Calculated properties

crystal & space group & case & method & remark & result \\
\hline
Ni1 O6 Ta2 & No. 2 & - & DFT-PBEsol & doubtful & reciprocal of the direction-averaged inverse hole effective mass 4.233 m0 \\
HfTiO4 & R-3m & at 20 GPa & DFT-PBEsol & - & reciprocal of the direction-averaged inverse hole effective mass 0.630 m0 \\
TiSiC2 & P3m1 & - & DFT (LDA) & - & reciprocal of the direction-averaged inverse hole effective mass 0.300 m0 \\
B3 In1 N4 & No. 215 & -0.75% biaxial strain in the (001) plane & DFT-r2SCAN & doubtful & reciprocal of the direction-averaged inverse hole effective mass 0.934 m0 \\
rhombohedral LiNbO$_3$ & No. 161 & at 8 GPa & DFT-PBEsol & doubtful & reciprocal of the direction-averaged inverse hole effective mass 1.660 m0 \\
ordered Mg$_{0.5}$Zn$_{0.5}$Te & No. 115 & +0.5% biaxial strain in the (001) plane & WC & - & reciprocal of the direction-averaged inverse hole effective mass 0.278 m0 \\
ordered GaP$_{0.75}$As$_{0.25}$ & No. 38 & - & DFT-PBEsol & - & reciprocal of the direction-averaged inverse hole effective mass 0.153 m0 \\
Ge2 Lu1 O6 Ta1 & No. 225 & - & vdW-DF-C09 & - & reciprocal of the direction-averaged inverse hole effective mass 0.976 m0 \\
hexagonal La$_2$O$_3$ & No. 164 & -3.6% uniaxial strain along [0001], other dimensions held & WC & doubtful & reciprocal of the direction-averaged inverse hole effective mass 1.661 m0 \\
antifluorite Na$_2$Te & - & - & DFT-PBE & - & reciprocal of the direction-averaged inverse hole effective mass 0.648 m0 \\
ScInN2 & P4/mmm & at 3 GPa & SCAN & doubtful & reciprocal of the direction-averaged inverse hole effective mass 0.511 m0 \\
Al1 As2 B1 & No. 115 & +1% biaxial strain in the (001) plane & PBE+D3(BJ) & - & reciprocal of the direction-averaged inverse hole effective mass 0.221 m0; E(ε) − E(0) 1.858 meV per atom; half-trace of the in-plane stress tensor (compression negative) 1.618 GPa \\